RbZr3C2O2 (space group P3m1, trigonal)
functional: GGA-PBEsol
net magnetic moment: 0.00 μB/formula unit

Li8SnB (space group I4/mmm)
functional: GGA-PBE
net moment per formula unit: 0.00 μB

Li4Mn2TiSnO8 (space group P2221, orthorhombic)
functional: r2SCAN+U
magnetic moment: 0.00 μB per formula unit

CdCoSeTe (space group Cm, monoclinic)
functional: HSE
magnetic moment: 0.00 μB per formula unit

Na2WO4 (space group Fd-3m)
functional: r2SCAN+U
total magnetic moment: 0.00 μB per formula unit

Yb2MgS4 (space group Fd-3m)
functional: r²SCAN
magnetic moment: 0.00 μB per formula unit

NaPrTe2 (space group I41/amd)
functional: r2SCAN+rVV10
remark: 4f moments left out
net magnetic moment: 0.00 μB per formula unit

Nb2Cr (space group I4/mmm, tetragonal)
functional: r²SCAN
magnetic moment: 0.32 μB per formula unit

Fe3Pt (space group P2/m, monoclinic)
functional: r²SCAN
remark: another spin order may be lower
net magnetic moment: 9.04 μB/formula unit

MgNi7Sb2 (space group I4/mmm, tetragonal)
functional: r²SCAN
net moment: 0.8 μB/formula unit

RaCa2Bi2 (space group Pnma, orthorhombic)
functional: r2SCAN+rVV10
total magnetic moment: 0.00 μB per formula unit

Yb6Nb13C18 (space group R-3, rhombohedral)
functional: DFT-LDA
magnetic moment per formula unit: 0.00 μB

HfNb4Sb4 (space group I4/m, tetragonal)
functional: r²SCAN
total spin moment: 0.00 μB/formula unit

FeV2Si2 (space group P4/mbm, tetragonal)
functional: PBEsol+SOC
remark: other calculations of this phase find no net moment
magnetic moment per formula unit: 1.45 μB

SnSi6 (space group P-1, triclinic)
functional: r²SCAN
total spin moment: 0.00 μB per formula unit

TiRuO4 (space group Cmmm, orthorhombic)
functional: r²SCAN
remark: other calculations of this phase find no net moment
total spin moment: 1.99 μB/formula unit